Simulation summary

compound, symmetry, method, result
MgPd3H, Pm-3m, DFT (r2SCAN), mean Bader basin volume (Mg) 5.6 Å³; mean Bader basin volume (Pd) 18.4 Å³; mean Bader basin volume (H) 2.7 Å³
Ag3Ga11, Cm, DFT (r2SCAN), mean Bader basin volume (Ag) 20.3 Å³; mean Bader basin volume (Ga) 18.7 Å³